{"compound": "ThN2", "space_group": "C2/m", "method": "r2SCAN meta-GGA", "unit cell volume [Å³]": 187.2, "number of atoms in the cell": 12, "volume per atom [Å³]": 15.60}
{"compound": "GaBP2", "space_group": "R3m", "method": "DFT (PBE)", "unit-cell volume (hexagonal axes) [Å³]": 193.2, "number of atoms in the cell": 12, "volume per atom [Å³]": 16.10}
{"compound": "InB3As2SbP", "space_group": "Pm", "method": "DFT (PBEsol)", "volume of the unit cell (8 atoms) [Å³]": 148.5}
{"compound": "In3Al3P2As4", "space_group": "P3m1", "method": "DFT (PBEsol)", "unit-cell volume (Z = 1) [Å³]": 294.1, "volume per atom [Å³]": 24.51}